At the DFT-r2SCAN level, a Cu1 Si1 Yb1(0001) slab (#194) (top layer half a plane of Yb, then CuSi) shows a γ_surf of 1.47 J m-2.

At the DFT-r2SCAN level, Ba2 Ga1 In1 O5 (#36) shows a magnitude of the Ga quadrupole coupling constant of 24.1 MHz and a highest pure quadrupole resonance frequency of gallium of 13.8 MHz.

At the DFT-r2SCAN level, Ba1 Ca1 O4 (#12) shows a direction-averaged optical dielectric constant of 3.352 and a static refractive index n(0) averaged over directions of 1.831.

According to r²SCAN+rVV10, Ba2 P3 Zn2 (#12) has an average phonon frequency of the Ba atoms of 93 cm-1, an average phonon frequency of the Zn atoms of 128 cm-1 and an average phonon frequency of the P atoms of 235 cm-1.

According to DFT-r2SCAN, Sr3Lu2O6 (I4/mmm) (remark: has imaginary modes) has a frequency of the most unstable phonon mode of -130 cm-1, an ω_max of 726 cm-1 and a highest zone-center longitudinal optical phonon frequency of 704 cm-1.

According to DFT-r2SCAN, Ga3 Mg2 Ni4 (#64) has a Ni 3d PDOS at EF (states/eV/Ni atom) of 0.50, a Ga 4s PDOS at EF (states/eV/Ga atom) of 0.061 and a Ga 4p PDOS at EF (states/eV/Ga atom) of 0.39.

At the DFT-r2SCAN level, B24 C1 Mg2 (#118) shows a specific heat c at T = 300 K of 0.980 kJ/(kg K).

At the r²SCAN+rVV10 with HSE06 band edges level, C substituting for O in O5 Pd1 Se2 (#15) (8f (0.13, 0.23, 0.51), at equilibrium with the competing phases the host would decompose into) (remark: further charges may be stable) shows a formation energy with the Fermi level at midgap of 4.30 eV.

According to DFT-r2SCAN, Zr3Co2Sn3 (Cmcm) has a mean Bader atomic volume of zirconium of 16.0 Å^3, a mean Bader atomic volume of cobalt of 17.0 Å^3 and a mean Bader atomic volume of tin of 24.2 Å^3.

At the DFT-r2SCAN level, CaCu5-type YCu₅ shows an unscreened plasma frequency of 6.1 eV, a root-mean-square Fermi velocity of 0.71 ×10⁶ m/s, a ħω_ln of 14 meV, a coupling-weighted RMS phonon energy of 17 meV, an Eliashberg function moment 2∫ω α²F(ω) dω of 68 meV² and a phonon energy at 50% of the integrated e-ph coupling strength λ of 14 meV.

As measured, BN (cubic, F-43m) has a defect level above the valence band of 0.23 eV (for Be, acceptor, activation energy). As measured, BN (zinc blende, F-43m) has a defect level above the valence band of 0.3 eV (for Be, acceptor, activation energy, electrical measurements). At the DD-RSH-CAM level, Be substituting for B in h-boron nitride (#194) (remark: further charges may be stable) shows a (0/−1) acceptor level above the valence band of 1.51 eV and a (0/−1) acceptor level below the conduction band of 5.23 eV.

At the DFT-r2SCAN level, Mg3InSn2 (Cmmm) shows a V/N of 23.2 Å^3/atom.

According to MACE-MPA-0 (machine-learned potential), Ag3 Li1 (#221) (with the lattice vectors of PtAg₃) has a Hill shear modulus of 23.79 GPa, a Hill-averaged Young's modulus of 63.51 GPa, a single-crystal elastic constant C11 of 79.51 GPa, a single-crystal elastic constant C12 of 56.22 GPa, a single-crystal elastic constant C44 of 38.24 GPa and a Poisson's ratio νH in the Hill approximation of 0.335.

At the DFT-r2SCAN level, a dilute solid solution of titanium in alpha-elemental tantalum (remark: it replaces Ta) shows a solution energy relative to the elemental solute of 0.23 eV, a dissolution energy at saturation of 0.23 eV, a volume change of the host lattice of -1.0 Å³ per solute atom and a maximum binding energy between the solute and a neighbouring vacancy of 0.22 eV.

According to DFT-r2SCAN, HfTi3 (Pmmn) has a lightness (L*) of 82, a CIELAB a* of 1, a yellowness (b*) of 1 and a chroma (C*ab) of 2.

At the HSE06+D3 level, Cl1 F1 I1 La1 (#160) (-1.5% equibiaxial strain in (0001)) shows a lowest optical-branch frequency at the BZ center (negative for an imaginary mode) of 79.97 cm-1.

At the DFT-r2SCAN level, C12 F18 In1 K3 O12 (#147) shows an E_above_hull of 160 meV atom⁻¹, a cohesion energy of 4.86 eV per atom and a mass per unit volume of 2.32 g/cm^3.

According to r²SCAN+rVV10, a film of Tl(0001) on Ta₂C(011̄1) (anti-CdI2 type) has an interface separation energy of 1.74 J m-2, a work of adhesion Wad (at most 2γ_metal) of 0.94 J m-2, a contact angle θ of 0 deg and an equilibrium interface separation deq of 2.53 Å.

According to r²SCAN+U, CeB2O4Cl (P-1) has a ΔHf of -3.01 eV per atom.

According to HSE06+SOC, electrons in ZnAlON (Pmc21) has a peak relaxation-time-normalized power factor at 300 K of 2.2 ×10¹⁰ W/(m K² s), a peak relaxation-time-normalized power factor at 600 K of 6.1 ×10¹⁰ W/(m K² s) and a peak relaxation-time-normalized power factor at 900 K of 11 ×10¹⁰ W/(m K² s).

According to DFT-r2SCAN, Gd2(CN2)3 (R-3c) has an E_above_hull of 22 meV atom⁻¹, a cohesion energy of 6.29 eV per atom and a mass per unit volume of 3.87 g/cm^3.

At the r²SCAN+rVV10 level, Pnma LaYO3(110) on C2/m As2Te3(100) shows a work of separation per unit area of 0.62 J m-2, a minimum atom–atom distance between film and substrate of 1.76 Å and a potential step due to the interface dipole of -1.11 eV.

At the DFT-r2SCAN level, neutral S on the Ti site in In1 Mn1 S3 Ti1 (#63) (36-atom simulation cell, with respect to the elemental phases) (remark: not the ground state; doubtful) shows a formation energy of 6.04 eV.

At the DFT-r2SCAN level, Fe1 La1 Sn2 (#2) shows a plasma energy of 2.02 eV, a root mean square (RMS) electron velocity on the Fermi surface of 3.26 ×10⁵ m/s, a resistivity–mean free path product (ρλ) of 42.5 ×10⁻¹⁶ Ω m², a lowest free-carrier plasma energy of 1.66 eV, a maximum plasma energy ħω_p of 2.52 eV and a resistivity × MFP along the best axis of 28.3 ×10⁻¹⁶ Ω m².